ZrSnO4 [Cmmm], at 4 GPa
functional: DFT (LDA)
remark: without LO-TO splitting
highest-frequency Γ mode without LO–TO splitting: 782 1/cm

Sb₂Se₂Te [R3̄m], Mg substitutional on Sb (MgSb), substituted fraction x = 1/14
functional: r²SCAN+D3(BJ)
calculated largest energy gap near the Fermi level: 0.791 eV
calculated occupied-unoccupied gap: 0.000 eV

ordered Rb₀.₅K₀.₅C [Pmm2]
functional: DFT (r2SCAN)
calculated VBM–CBM gap: 3.75 eV

AuNi₃Ca₂Ge₄ [P4̄m2]
functional: DFT (r2SCAN)
optical dielectric constant (real part, 633 nm): -7.1
Im(ε) at 633 nm: 12

MnAg₂GeTe₄ [I4̄2m], evaluated at temperature T = 300 K
functional: r²SCAN+rVV10
lattice thermal conductivity along the a axis: 1.1 W/m·K
LTC along the b-axis: 1.1 W/m·K
lattice thermal conductivity along the c axis: 0.77 W/m·K

IrHgSr₂O₆ [R3̄]
functional: DFT (r2SCAN)
formation energy from the elements: -1.69 eV/atom

Mn₂₃Th₆ [Fm3̄m]
functional: DFT (r2SCAN)
interband ε2 at 0.5 eV: 77
interband ε2 at 0.75 eV: 59
interband ε2 at 1 eV: 44
interband ε2 at 1.25 eV: 38
interband ε2 at 1.5 eV: 37
interband ε2 at 2 eV: 24

Sc₄Sr₃O₉ [R3]
functional: DD-r²SCANH
calculated Eg (direct): 6.000 eV